Computed values

[r2SCAN with HSE06 band edges] V2WO8 (Cm), H at an interstitial site (H_i) (remark: further charges may be stable): zero-phonon line for hole capture in charge state 0 = 2.44 eV, relaxation energy E_rel (hole capture, initial charge 0) = 0.59 eV, avg. phonon energy (h⁺ capture at q = 0) = 81 meV, lower limit on the Huang–Rhys factor for hole capture by a center of charge 0 = 7.3, classical barrier for nonradiative hole capture in charge state 0 = 1.44 eV, photoluminescence peak energy for radiative recombination of a valence-band hole with the defect in charge state 0 = 1.85 eV
[r2SCAN with HSE06 band edges] MnP4 (Cc), Se dopant on a P site (Se_P), position 4a, x/a = 0.2, y/b = 0.25, z/c = 0.44 (remark: further charges may be stable): zero-phonon line for hole capture in charge state 0 = 1.15 eV, relaxation energy E_rel (hole capture, initial charge 0) = 0.27 eV, avg. phonon energy (h⁺ capture at q = 0) = 39 meV, lower limit on the Huang–Rhys factor for hole capture by a center of charge 0 = 6.9, classical barrier for nonradiative hole capture in charge state 0 = 0.73 eV, photoluminescence peak energy for radiative recombination of a valence-band hole with the defect in charge state 0 = 0.89 eV
[r2SCAN with HSE06 band edges] Na2CaZrSi2O7F2 (P21/c), Li on Ca's site (remark: further charges may be stable): zero-phonon energy for electron capture at a centre of charge 0 = 4.65 eV, relaxation energy for electron capture in charge state 0 = 1.66 eV, mean phonon energy Eph for capture of an electron by the 0 charge state = 77 meV, HR factor S, lower limit (e⁻ capture, charge state 0) = 21.5, classical barrier for electron capture by multiphonon emission at a center of charge 0 = 1.36 eV, luminescence band maximum for radiative capture of an electron by the defect with charge 0 = 3.00 eV
[r2SCAN with HSE06 band edges] BaZrO3 (I4/mcm), Zr vacancy (V_Zr): zero-phonon energy for electron capture at a centre of charge 0 = 2.97 eV, classical barrier for electron capture by multiphonon emission at a center of charge 0 = 0.00 eV
[r2SCAN with HSE06 band edges] SrAs2O6 (P-31m), As vacancy: zero-phonon energy for electron capture at a centre of charge 0 = 3.00 eV, relaxation energy for electron capture in charge state 0 = 2.56 eV
[HSE06] cubic La2O3 (Ia-3), S dopant on an O site (S_O) (remark: further charges may be stable): zero-phonon line for hole capture in charge state -1 = 4.56 eV, relaxation energy E_rel (hole capture, initial charge -1) = 0.86 eV, avg. phonon energy (h⁺ capture at q = -1) = 46 meV, lower limit on the Huang–Rhys factor for hole capture by a center of charge -1 = 18.7, classical barrier for nonradiative hole capture in charge state -1 = 3.96 eV, photoluminescence peak energy for radiative recombination of a valence-band hole with the defect in charge state -1 = 3.69 eV
[r2SCAN with HSE06 band edges] KBePO4 (Pna21), H at an interstitial site (H_i): zero-phonon line for hole capture in charge state -1 = 3.78 eV, full width at half maximum of the emission band at room temperature for hole capture at charge -1 = 0.96 eV
[r2SCAN with HSE06 band edges] Sc2Se3 (C2/m), Co dopant on a Sc site (Co_Sc), 4g (0, 0.33, 0): zero-phonon line for hole capture in charge state -2 = 1.14 eV, relaxation energy E_rel (hole capture, initial charge -2) = 0.40 eV, avg. phonon energy (h⁺ capture at q = -2) = 25 meV, lower limit on the Huang–Rhys factor for hole capture by a center of charge -2 = 15.9, classical barrier for nonradiative hole capture in charge state -2 = 0.34 eV, photoluminescence peak energy for radiative recombination of a valence-band hole with the defect in charge state -2 = 0.74 eV
[r2SCAN with HSE06 band edges] SrAl2GeO6 (C2/c), Ga on Ge's site (remark: further charges may be stable): zero-phonon energy for electron capture at a centre of charge 0 = 3.57 eV, relaxation energy for electron capture in charge state 0 = 1.40 eV, mean phonon energy Eph for capture of an electron by the 0 charge state = 60 meV, HR factor S, lower limit (e⁻ capture, charge state 0) = 23.4, classical barrier for electron capture by multiphonon emission at a center of charge 0 = 0.85 eV, luminescence band maximum for radiative capture of an electron by the defect with charge 0 = 2.17 eV
[r2SCAN with HSE06 band edges] Na2BeB2O5 (C2/c), Be on B's site (remark: further charges may be stable): zero-phonon energy for electron capture at a centre of charge 0 = 3.89 eV, relaxation energy for electron capture in charge state 0 = 1.66 eV, mean phonon energy Eph for capture of an electron by the 0 charge state = 86 meV, HR factor S, lower limit (e⁻ capture, charge state 0) = 19.4, classical barrier for electron capture by multiphonon emission at a center of charge 0 = 0.75 eV, luminescence band maximum for radiative capture of an electron by the defect with charge 0 = 2.23 eV
[r2SCAN with HSE06 band edges] InGeO3 (P-31m), N on O's site (remark: further charges may be stable): zero-phonon line for hole capture in charge state -1 = 1.74 eV
[r2SCAN with HSE06 band edges] Cu2ZnSiS4 (Pmn21), Tm on Cu's site: zero-phonon line for hole capture in charge state 0 = 1.46 eV, relaxation energy E_rel (hole capture, initial charge 0) = 0.70 eV, avg. phonon energy (h⁺ capture at q = 0) = 31 meV, lower limit on the Huang–Rhys factor for hole capture by a center of charge 0 = 22.9, classical barrier for nonradiative hole capture in charge state 0 = 0.20 eV, photoluminescence peak energy for radiative recombination of a valence-band hole with the defect in charge state 0 = 0.76 eV
[r2SCAN with HSE06 band edges] Li6Ho(BO3)3 (P21/c), native B interstitial (B_i) (remark: further charges may be stable): zero-phonon line for hole capture in charge state +2 = 3.50 eV, relaxation energy E_rel (hole capture, initial charge +2) = 2.56 eV, avg. phonon energy (h⁺ capture at q = +2) = 94 meV, lower limit on the Huang–Rhys factor for hole capture by a center of charge +2 = 27.2, classical barrier for nonradiative hole capture in charge state +2 = 0.09 eV
[r2SCAN with HSE06 band edges] Na3BP2 (P21/c), Si on P's site, site 4e at 0.0 0.72 0.36: zero-phonon energy for electron capture at a centre of charge 0 = 1.33 eV, relaxation energy for electron capture in charge state 0 = 0.41 eV, mean phonon energy Eph for capture of an electron by the 0 charge state = 43 meV, HR factor S, lower limit (e⁻ capture, charge state 0) = 9.7, classical barrier for electron capture by multiphonon emission at a center of charge 0 = 0.50 eV, luminescence band maximum for radiative capture of an electron by the defect with charge 0 = 0.91 eV
[r2SCAN with HSE06 band edges] BaAlF5 (P21/c), native F interstitial (F_i): zero-phonon energy for electron capture at a centre of charge 0 = 6.87 eV, relaxation energy for electron capture in charge state 0 = 2.63 eV, mean phonon energy Eph for capture of an electron by the 0 charge state = 57 meV, classical barrier for electron capture by multiphonon emission at a center of charge 0 = 1.71 eV, luminescence band maximum for radiative capture of an electron by the defect with charge 0 = 4.24 eV, full width at half maximum of the emission band at room temperature for electron capture at charge 0 = 1.02 eV
[r2SCAN with HSE06 band edges] pyrochlore-type Sc2Si2O7, Si vacancy (V_Si) (remark: further charges may be stable): zero-phonon energy for electron capture at a centre of charge 0 = 3.23 eV, classical barrier for electron capture by multiphonon emission at a center of charge 0 = 0.00 eV